Task: estimate the r2SCAN+SOC result for HfMoN2 (space group Pmma).
Answer: volume of the conventional unit cell (Z = 2) 86.04 Å³

Q: What does r2SCAN+U give for NiO (space group P6_3/mmc, no. 194)?
A: The unit cell volume (Z = 6) is 110.2 Å³ and the volume per atom is 9.180 Å³.